Simulation summary

InGa4Al (C2/m) | r2SCAN | unscreened free-carrier plasma energy ħω_p: 8.14 eV | lowest bare plasma energy over all polarisations: 6.97 eV | lowest plasmon frequency: 13.20 eV | negative of the ratio of the real to the imaginary part of the permittivity at 633 nm: 1.3 | solar-weighted absorptance of an optically thick sample: 15 % | fraction of daylight transmitted by a 10-nm-thick film: 8 %
tetragonal CuAmOS (P4/nmm, No. 129) | r2SCAN | unscreened free-carrier plasma energy ħω_p: 0.87 eV | lowest bare plasma energy over all polarisations: 0.66 eV | lowest plasmon frequency: 16.08 eV | solar-weighted absorptance of an optically thick sample: 77 % | fraction of daylight transmitted by a 10-nm-thick film: 77 % | energy width ΔE of the hyperbolic window: 0.00 eV
monoclinic BaPt2GeSb (P21/m, No. 11) | r2SCAN | unscreened free-carrier plasma energy ħω_p: 4.32 eV | lowest bare plasma energy over all polarisations: 2.92 eV | lowest plasmon frequency: 12.30 eV | negative of the ratio of the real to the imaginary part of the permittivity at 633 nm: 0.55 | solar-weighted absorptance of an optically thick sample: 42 % | fraction of daylight transmitted by a 10-nm-thick film: 42 %
orthorhombic YTi2Si4 (yttrium titanium silicide) (Immm, No. 71) | r2SCAN | unscreened free-carrier plasma energy ħω_p: 3.25 eV | lowest bare plasma energy over all polarisations: 2.85 eV | lowest plasmon frequency: 17.39 eV | negative of the ratio of the real to the imaginary part of the permittivity at 633 nm: 0.07 | solar-weighted absorptance of an optically thick sample: 45 % | fraction of daylight transmitted by a 10-nm-thick film: 28 %
Hf2PdPt3 (Pmc21) | r2SCAN | unscreened free-carrier plasma energy ħω_p: 2.01 eV | lowest bare plasma energy over all polarisations: 1.92 eV | lowest plasmon frequency: 13.24 eV | solar-weighted absorptance of an optically thick sample: 46 % | fraction of daylight transmitted by a 10-nm-thick film: 24 % | energy width ΔE of the hyperbolic window: 0.00 eV
monoclinic ScHfTa2C4 (scandium hafnium tantalum carbide) (P2/m, No. 10) | r2SCAN | unscreened free-carrier plasma energy ħω_p: 5.43 eV | lowest plasmon frequency: 22.03 eV | solar-weighted absorptance of an optically thick sample: 52 % | fraction of daylight transmitted by a 10-nm-thick film: 34 % | energy width ΔE of the hyperbolic window: 0.00 eV | ⟨ε_2^inter⟩ (800–2500 nm): 7.3
cubic intermetallic Mg3TiNi2 (Fd-3m, No. 227) | r2SCAN | unscreened free-carrier plasma energy ħω_p: 2.67 eV | lowest plasmon frequency: 12.99 eV | solar-weighted absorptance of an optically thick sample: 40 % | fraction of daylight transmitted by a 10-nm-thick film: 14 % | ⟨ε_2^inter⟩ (800–2500 nm): 35
tetragonal intermetallic CaAg2Au2 (I4/mmm, No. 139) | r2SCAN | unscreened free-carrier plasma energy ħω_p: 5.90 eV | lowest bare plasma energy over all polarisations: 4.77 eV | lowest plasmon frequency: 7.62 eV | negative of the ratio of the real to the imaginary part of the permittivity at 633 nm: 0.28 | solar-weighted absorptance of an optically thick sample: 35 % | fraction of daylight transmitted by a 10-nm-thick film: 34 %
La2ZnGa10 (I4/mmm) | r2SCAN | unscreened free-carrier plasma energy ħω_p: 4.95 eV | lowest bare plasma energy over all polarisations: 2.00 eV | lowest plasmon frequency: 13.43 eV | negative of the ratio of the real to the imaginary part of the permittivity at 633 nm: 0.22 | solar-weighted absorptance of an optically thick sample: 32 % | fraction of daylight transmitted by a 10-nm-thick film: 15 %
tetragonal intermetallic MgNi2Zn2 (P4/mbm, No. 127) | r2SCAN | unscreened free-carrier plasma energy ħω_p: 5.19 eV | lowest bare plasma energy over all polarisations: 4.43 eV | lowest plasmon frequency: 14.28 eV | negative of the ratio of the real to the imaginary part of the permittivity at 633 nm: 0.30 | solar-weighted absorptance of an optically thick sample: 39 % | fraction of daylight transmitted by a 10-nm-thick film: 35 %
orthorhombic intermetallic Mg14ZnBi (Amm2, No. 38) | r2SCAN | unscreened free-carrier plasma energy ħω_p: 4.73 eV | lowest bare plasma energy over all polarisations: 4.48 eV | lowest plasmon frequency: 11.34 eV | negative of the ratio of the real to the imaginary part of the permittivity at 633 nm: 2.0 | solar-weighted absorptance of an optically thick sample: 14 % | fraction of daylight transmitted by a 10-nm-thick film: 19 %
Ti4Mn3Ga (P4/mmm) | r2SCAN | unscreened free-carrier plasma energy ħω_p: 3.18 eV | lowest bare plasma energy over all polarisations: 2.17 eV | lowest plasmon frequency: 16.18 eV | solar-weighted absorptance of an optically thick sample: 44 % | fraction of daylight transmitted by a 10-nm-thick film: 16 % | energy width ΔE of the hyperbolic window: 0.00 eV
cubic intermetallic HoTl3 (Pm-3m, No. 221) | r2SCAN | unscreened free-carrier plasma energy ħω_p: 6.60 eV | lowest plasmon frequency: 10.85 eV | negative of the ratio of the real to the imaginary part of the permittivity at 633 nm: 1.1 | solar-weighted absorptance of an optically thick sample: 23 % | fraction of daylight transmitted by a 10-nm-thick film: 24 % | ⟨ε_2^inter⟩ (800–2500 nm): 50
tetragonal intermetallic RhPtAl2 (P4/mmm, No. 123) | r2SCAN | unscreened free-carrier plasma energy ħω_p: 6.51 eV | lowest bare plasma energy over all polarisations: 4.47 eV | lowest plasmon frequency: 19.92 eV | negative of the ratio of the real to the imaginary part of the permittivity at 633 nm: 0.52 | solar-weighted absorptance of an optically thick sample: 37 % | fraction of daylight transmitted by a 10-nm-thick film: 44 %
tetragonal intermetallic TiV4Fe5 (P4/mmm, No. 123) | r2SCAN | unscreened free-carrier plasma energy ħω_p: 4.61 eV | lowest bare plasma energy over all polarisations: 4.33 eV | lowest plasmon frequency: 15.91 eV | solar-weighted absorptance of an optically thick sample: 42 % | fraction of daylight transmitted by a 10-nm-thick film: 25 % | energy width ΔE of the hyperbolic window: 0.00 eV
VCrB2 (Amm2) | r2SCAN | unscreened free-carrier plasma energy ħω_p: 4.99 eV | lowest bare plasma energy over all polarisations: 4.25 eV | negative of the ratio of the real to the imaginary part of the permittivity at 633 nm: 0.01 | solar-weighted absorptance of an optically thick sample: 42 % | fraction of daylight transmitted by a 10-nm-thick film: 25 % | energy width ΔE of the hyperbolic window: 0.00 eV